Calculated properties

Crystal  Space group  Theory  Remark  Result
amorphous Zr60Y40 oxide  -  r2SCAN+rVV10  a learned potential made the glass  vibrational entropy at 300 K 2.39 k_B per atom; zero point energy E<sub>ZP</sub> 64.6 meV/atom
In<sub>6</sub>Ir<sub>5</sub>  Immm  r2SCAN  -  E above hull 41 meV/atom; cohesive energy 4.74 eV per atom; DOS(E<sub>F</sub>) 0.33 per eV per atom; unenhanced Sommerfeld coefficient γ 8.5 mJ/(mol K²); mass per unit volume 13.93 g cm⁻³; formation energy with SOC -0.166 eV per atom